DFT-PBEsol predicts that chalcopyrite ZnSnN2 in I-42d has a conventional cell volume of 214.5 Å³ and a number of atoms in the cell of 16.
SevenNet-0 (machine-learned potential) gives cubic InNi2 in Fd-3m, no. 227 a cell volume V of 335.2 Å³ and a number of formula units Z of 8.
DFT (r2SCAN) predicts that PdPt3As8 in R-3 has a conventional cell volume (hexagonal axes) of 652.5 Å³, a number of atoms in the cell of 36 and a volume per atom of 18.13 Å³.
DFT-PBEsol gives pyrochlore Ta2Pb2O7 in Fd-3m, no. 227 a unit-cell volume (88 atoms) of 1226 Å³.
PET-OMat-S (machine-learned potential) predicts that hexagonal FeGe in P6/mmm, no. 191 has a unit cell volume (Z = 3) of 86.43 Å³.
GFN1-xTB (tight binding) predicts that monoclinic Al2In3AsP4 in Cm, no. 8 has a volume of the conventional unit cell of 480.5 Å³, a number of formula units Z of 2 and a volume per atom of 24.03 Å³.
DFT-PBEsol gives monoclinic ordered CuGaTe1.5S0.5 in C2, no. 5 a volume of the conventional unit cell of 390.1 Å³ and a number of atoms in the cell of 16.
r2SCAN+rVV10 predicts that rhombohedral Pd2S3 in R-3m, no. 166 has a conventional cell volume (hexagonal axes, Z = 6) of 520.0 Å³.
DFT (r2SCAN) gives tetragonal ordered LiMg0.5Hg0.5Bi in P-4m2, no. 115 a unit cell volume (6 atoms) of 159.3 Å³.
r2SCAN+rVV10 predicts that rhombohedral Tl2SbAsO6 in R3, no. 146 has a unit cell volume (hexagonal axes, 30 atoms) of 490.2 Å³ and a volume per atom of 16.34 Å³.
HISS predicts that orthorhombic InAg2SrGe in Imm2, no. 44 has a conventional cell volume of 236.3 Å³, a number of formula units Z of 2 and a volume per atom of 23.63 Å³.
DFT (r2SCAN) gives tetragonal Au8Cu4Ca in I4/mmm, no. 139 a cell volume V (26 atoms) of 433.9 Å³.
r2SCAN+rVV10 predicts that YCuF2Cl2 in P4mm has a conventional cell volume (Z = 1) of 101.2 Å³ and a volume per atom of 16.86 Å³.
DFT-PBE predicts that Mn3P3N8 in R-3m has a unit cell volume (hexagonal axes) of 357.0 Å³ and a number of atoms in the cell of 42.
MACE-MPA-0+D3(BJ) (machine-learned potential) gives Ga2SeS in P-6m2 a volume of the unit cell (8 atoms) of 188.2 Å³.
PBE+D3(BJ) gives tetragonal Sn5MgO6 in P4mm, no. 99 a cell volume V of 208.2 Å³ and a number of formula units Z of 1.